Calculated properties

AlAu4Ca2Ga3 (P-4m2) by r²SCAN -> hull distance 2 meV/atom, E_coh 3.63 eV per atom, DOS at EF 0.37 per eV per atom, γ_bare 8.8 mJ/(mol K²), theoretical density 9.08 g/cm³, SOC-corrected formation energy -0.652 eV per atom
Au3PtY2 (Pmm2) by r²SCAN -> hull distance 120 meV/atom, E_coh 4.90 eV per atom, DOS at EF 0.62 per eV per atom, γ_bare 8.70 mJ/(mol K²), theoretical density 12.44 g/cm³, SOC-corrected formation energy -0.878 eV per atom